First-principles data

Crystal  Symmetry  Case  Theory  Remark  Result
KAl(BH₄)₄  Fddd, No. 70  -  DFT-r2SCAN  -  B0 10 GPa
1T-HfSe₂  P3̄m1, No. 164  Se-site F (F_{Se}), in the growth that favours it most  r2SCAN+rVV10 with HSE06 band edges  further charges may be stable  formation energy with the Fermi level at midgap 0.52 eV
CoPd₂CuO  P4/mmm, No. 123  -  DFT-PBEsol  -  total magnetic moment per atom 0.31 Bohr magnetons per atom
Na₃SiTe₃  P2₁/c, No. 14  -  r2SCAN + spin-orbit coupling  -  valence-band spin splitting Δv 0.00 meV; VB spin-splitting coefficient α 0.00 eV Å; conduction-band spin splitting 0.00 meV; linear spin-splitting coefficient of the conduction band 0.00 eV Å
Ti₄NbCo₅  P4/mmm, No. 123  -  DFT-PBEsol  -  unit-cell edge length a 2.873 angstrom; c 15.46 angstrom; theoretical density 7.535 g/cm³; avg. NN distance rNN 2.517 angstrom; smallest first-neighbour distance of titanium 2.451 angstrom; maximum distance from Ti to its first-shell neighbors 3.032 angstrom
PbSi₄C₅  I4̄, No. 82  -  HSEsol  -  calculated minimum direct band gap 3.223 eV
La₂MoO₆  I4̄2m, No. 121  -  DFT-r2SCAN  -  ωLO,max 967 cm^-1
Zr₂As₂SeS  Imm2, No. 44  -  DFT-r2SCAN  -  real relative permittivity (n² − k²) at 633 nm 8.2; ε2 at 633 nm 18
tetragonal GeO₂(100) covered by hexagonal SrAgP(101̄2)  -  -  r2SCAN+rVV10  -  work of separation per unit area 1.13 J/m²; minimum interfacial distance 2.36 angstrom; interfacial dipole shift -2.30 eV
GaTe/Mo₀.₇₅W₀.₂₅Te₂ heterobilayer  -  -  r2SCAN+rVV10  -  areal binding energy 14.1 meV/Å^2; interfacial distance 3.88 angstrom; dipole-induced potential step at the interface -0.0315 eV
K₂SrNp₂O₇  I4/mmm, No. 139  -  r2SCAN+U  -  mean net atomic charge of K from Bader analysis 0.86 e; mean net atomic charge of Sr from Bader analysis 1.66 e; mean net atomic charge of Np from Bader analysis 2.66 e; mean net atomic charge of O from Bader analysis -1.24 e
Sr₂Rh₃PtGa₄  P4̄m2, No. 115  -  DFT-r2SCAN  -  DOS at the Fermi level 0.38 per eV per atom
largely disordered CrZr on HfO₂, with 4.5 interfacial O atoms per nm²  -  -  DFT-r2SCAN  a learned potential made the glass; this method failed its lab check  effective work function 3.559 eV
VP4  C2/c  +0.5% biaxial strain in the (100) plane  DFT-PBEsol  -  volume 15.4 Å³/atom
MgCoGa  Imma, No. 74  -  r2SCAN + spin-orbit coupling  -  orbital moment μL of Co for b-axis magnetisation 0.071 μB; Co orbital magnetic moment (spin quantization axis along c) 0.065 μB
V₂RuRh₃  P2/m, No. 10  -  DFT-r2SCAN  -  elastic constant C11 456 GPa; elastic constant C12 157 GPa; elastic constant C13 170 GPa; elastic constant C22 474 GPa; elastic constant C23 143 GPa; elastic constant C33 479 GPa
Cd(C₄H₃N₂Cl)₂(SCN)₂  P1̄, No. 2  electron transport  r2SCAN + spin-orbit coupling  -  Seebeck coefficient α for a doping density of 1e+18/cm³ at room temperature -643 μV/K; Seebeck coefficient α for a doping density of 1e+19/cm³ at room temperature -445 μV/K; Seebeck coefficient α for a doping density of 1e+20/cm³ at room temperature -249 μV/K; Seebeck coefficient α for a doping density of 1e+21/cm³ at room temperature -74 μV/K
Pb₂Ti₃O₈  C2/m, No. 12  holes  r2SCAN + spin-orbit coupling  -  Seebeck coefficient α for a doping density of 1e+18/cm³ at 900 K 612 μV/K; Seebeck coefficient α for a doping density of 1e+19/cm³ at 900 K 415 μV/K; Seebeck coefficient α for a doping density of 1e+20/cm³ at 900 K 224 μV/K; Seebeck coefficient α for a doping density of 1e+21/cm³ at 900 K 80 μV/K
NbGe  P2₁3, No. 198  -  DFT-r2SCAN  -  elastic constant C11 303 GPa; elastic constant C12 103 GPa; elastic constant C44 73.9 GPa
YZr2InN  P4/mmm  -  DFT-r2SCAN  -  magnitude of the N quadrupole coupling constant 0.600 MHz; highest N NQR frequency 0.450 MHz
La₂Rh₃AuGe₄  P4̄m2, No. 115  -  DFT-r2SCAN  -  spectral extent of optical hyperbolicity 0.00 eV; absorptive part ε2 of the interband dielectric function averaged from 800 to 2500 nm 39
In₂AlBi₃  Cm, No. 8  -  DFT-r2SCAN  -  lowest zone-center optical phonon frequency (negative if imaginary) 26.46 cm^-1
PbMg8Cd15S24  P1  (-111) surface  DFT-r2SCAN  -  surface energy σ 0.45 J/m²
Sc2TiSnO6  R-3  -  r2SCAN+rVV10  -  calculated direct band gap 2.14 eV
1L ZrNCl/W(100) interface  -  -  r2SCAN+rVV10  -  unrelaxed separation energy per unit area 1.247 J/m²; vertical separation dz at the interface 2.469 angstrom; contact work function 4.225 eV; E_vac(with sheet) − E_vac(without sheet) 0.260 eV
Zn2SnSe4  I-4  -  SevenNet-l3i5+D3(BJ) (machine-learned potential)  -  lowest zone-center optical phonon frequency (negative if imaginary) 65.36 cm^-1
C₃₅H₂₇N₃O₂  C2, No. 5  -  r2SCAN+rVV10  -  formation energy from the elements -0.02 eV per atom
GaAsP (P fraction 0.375)/AlAsP (P fraction 0.75) heterojunction, strained to GaAs (001)  -  -  HSE06 + spin-orbit coupling  -  conduction band offset (AlAs₀.₂₅P₀.₇₅ relative to GaAs₀.₆₂₅P₀.₃₇₅) -0.439 eV; valence band offset (GaAs₀.₆₂₅P₀.₃₇₅ relative to AlAs₀.₂₅P₀.₇₅) 0.704 eV; calculated Eg(GaAs₀.₆₂₅P₀.₃₇₅) 1.605 eV; calculated Eg(AlAs₀.₂₅P₀.₇₅) 1.870 eV
RhSF  P3m1  S on F's site, in the growth that favours it most  r2SCAN+rVV10 with HSE06 band edges  further charges may be stable  defect formation energy ΔHD,q (q = -1, EF = EV) 2.07 eV
LiTi₃Cl₈  Cm, No. 8  -  r2SCAN+U+rVV10  -  energy above the hull (EAH) 5 meV per atom; theoretical density 2.72 g/cm³
CsMn₂SnCl₈  P3̄, No. 147  -  r2SCAN+U+rVV10  -  size of the spin moment per manganese atom with spin-orbit interaction included 4.23 μB; size of the spin moment per tin atom with spin-orbit interaction included 0.23 μB; total spin magnetic moment with spin-orbit coupling 9.00 μB per formula unit
1T-HfS₂  P3̄m1, No. 164  -  PET-OMAD-S+D3(BJ) (machine-learned potential)  -  average lattice thermal conductivity at room temperature 12.27 W/m-K; κL perpendicular to c at room temperature 16.49 W/m-K; phonon thermal conductivity along the c-axis at room temperature 3.842 W/m-K; κl,avg (300 K, no isotope scattering) 12.39 W/m-K